DFT results

Task: estimate the r²SCAN result for high-temperature clinoenstatite (magnesium metasilicate).
Answer: Frohlich parameter (hole) 5.9 and electron Fröhlich coupling constant 1.9

Q: What does PBEsol give for trigonal BaCaOsO<sub>6</sub> (P3) (remark: doubtful)?
A: The total (electronic + ionic) dielectric constant is 26.

Task: estimate the r²SCAN result for YAg2Ga (Pmma).
Answer: ρ<sub>calc</sub> 7.33 g cm⁻³, ΔE vs. competing phases 187 meV atom⁻¹, atomisation energy per atom 3.42 eV/atom and total DOS at the Fermi energy 0.46 per eV per atom

Q: What does Stillinger-Weber (force field) give for HgZn3STe3 (Amm2)?
A: The atomic volume is 27 Å^3/atom.

Q: What does PBEsol give for CdSbS2Cl (C2/m)?
A: The B<sub>0</sub> is 38 GPa.

Task: estimate the r²SCAN result for orthorhombic GaAl<sub>4</sub>Sb<sub>5</sub> (Imm2).
Answer: Frohlich parameter (hole) 0.11 and electron Fröhlich coupling constant 0.079

Task: estimate the r²SCAN result for silicon barium oxide glass (Si<sub>0.84</sub>Ba<sub>0.16</sub>O<sub>1.84</sub>) (remark: a learned potential made the glass).
Answer: ε<sub>s</sub> 5.787

Q: What does r2SCAN+U+rVV10 give for monoclinic NiUCl<sub>6</sub> (C2/m)?
A: The hole band mass in a direction inclined at 2° to [100] is 7.2 m₀ and the valence-band hole effective mass at an angle of 2° to the reciprocal axis c* is 38 m₀.

Q: What does r2SCAN+rVV10 give for tetragonal gold(I) chloride (AuCl) (I4<sub>1</sub>/amd)?
A: The E_above_hull is 9 meV atom⁻¹, the atomisation energy per atom is 2.87 eV/atom, the ρ<sub>calc</sub> is 7.95 g cm⁻³ and the formation energy E<sub>f</sub> calculated with spin–orbit coupling (SOC) is -0.280 eV/atom.
Measurements on it find a cohesive energy of 526 kJ/mol (heats of formation), a density of 7.57 g/cm³ and a formation enthalpy of -35 kJ/mol (298 K).

Task: estimate the r²SCAN result for orthorhombic Co<sub>2</sub>ZnGe<sub>2</sub> (Pmma).
Answer: mean net atomic charge of Co from Bader analysis -0.10 e, mean net atomic charge of Zn from Bader analysis 0.21 e and mean net atomic charge of Ge from Bader analysis 0.00 e

Task: estimate the r²SCAN result for hexagonal YRh<sub>6</sub>P<sub>4</sub> (P-6).
Answer: CIELAB lightness L* 76, CIE a* -1, colour coordinate b* 0.00 and CIELAB chroma C* 1

Q: What does r2SCAN+rVV10 shifted to the HSE06 gap give for KNpCl5 (C2/c)?
A: The refractive index in the long-wavelength limit is 1.72, the optical permittivity ε<sub>opt</sub> is 2.98, the n(589 nm) is 1.76, the double refraction at long wavelengths is 0.081, the birefringence at 589 nm is 0.091 and the Abbe no. is 30.

Task: estimate the r²SCAN result for MoAl5 (P6322).
Answer: G-modulus 106 GPa, Young's modulus E 252 GPa, Poisson's ratio 0.19, ρ<sub>calc</sub> 4.22 g cm⁻³, bulk modulus of elasticity 133 GPa and universal anisotropy factor A<sub>U</sub> 0.04
In experiments on MoAl5 (phase not stated), the density is 3.981 g/cm³ (X-ray).

Q: What does r²SCAN give for spinel cadmium aluminate (+3% shear strain between [110] and [001])?
A: The calculated bandgap is 3.3 eV.

Task: estimate the r2SCAN with HSE06 band edges result for S-site N in monoclinic IrSiS (P2<sub>1</sub>/c).
Answer: acceptor ionization energy (-1/0) 0.22 eV and trap depth E<sub>c</sub> − E<sub>t</sub> (-1/0) 1.59 eV

Q: What does r²SCAN give for a neutral vacant Al site in hexagonal Sc<sub>3</sub>Al (P6<sub>3</sub>/mmc) (Al-rich)?
A: The defect formation enthalpy ΔH<sub>f</sub> is 3.5 eV.

Task: estimate the r2SCAN+rVV10 result for orthorhombic Sr<sub>5</sub>P<sub>4</sub> (Cmce).
Answer: mean net atomic charge of Sr from Bader analysis 1.39 e and mean net atomic charge of P from Bader analysis -1.73 e

Task: estimate the PBEsol result for Ta6CSb (R-3).
Answer: C33 311.2 GPa, C44 16.40 GPa, ν<sub>H</sub> 0.445, longitudinal wave velocity of the polycrystalline aggregate 3.967 km s⁻¹, polycrystalline shear wave velocity 1.245 km s⁻¹ and Debye temperature Θ<sub>D</sub> from the average sound velocity 165.3 K

Q: What does PBEsol+DMFT give for orthorhombic RuNi<sub>3</sub>Cu<sub>4</sub> (Cmm2)?
A: The maximum PM-phase persistent d-shell moment is 0.448 μB, the max. instantaneous d moment is 1.529 μB and the quasiparticle mass enhancement is 1.807.

Q: What does Boltzmann equation in r2SCAN+rVV10 give for orthorhombic CuTaS<sub>3</sub> (Pnma)?
A: The ratio of coherence conductivity κ<sub>c</sub> to total lattice thermal conductivity κ<sub>L</sub> at room temperature (BTE with the r2SCAN functional) is 1.00 %, the highest-to-lowest directional ratio of lattice thermal conductivity κ<sub>l</sub> at room temperature obtained by solving the BTE with r2SCAN force constants is 3.87, the lattice thermal conductivity along the least conductive direction at room temperature (BTE, r2SCAN) is 4.36 W/(m·K), the r2SCAN Boltzmann-equation mean phonon linewidth relative to frequency at room temperature is 1.70 % and the lattice thermal conductivity (κ<sub>xx</sub> + κ<sub>yy</sub> + κ<sub>zz</sub>)/3 at room temperature (r2SCAN, BTE) is 8.61 W/(m·K).

Q: What does LDA give for hexagonal Ba<sub>3</sub>Ca(11-20) surface (P-6m2) (6.3 Å film) (remark: doubtful: a label or description may not fit the structure that was computed)?
A: The average DOS within approximately ±0.2 eV of the Fermi level is 1.809 states/eV per atom.

Q: What does r²SCAN give for orthorhombic CrCoSi (Pnma)?
A: The magnetic ordering temperature in the mean-field approximation is 1190 K, the asymptotic Curie temperature is -1160 K, the magnon bandwidth W is 305 meV and the fastest spin-wave speed is 71 km s⁻¹.

Task: estimate the HSEsol, of the electrons alone, at long wavelengths result for Na2TlCl5 (Cmcm).
Answer: Δn 0.092 and refractive index n 1.674

Task: estimate the SCAN+rVV10 result for orthorhombic PtCo<sub>3</sub>Pd (Imm2) (on the lattice of FeCo3Pd).
Answer: magnetic moment 1.3 μ_B/atom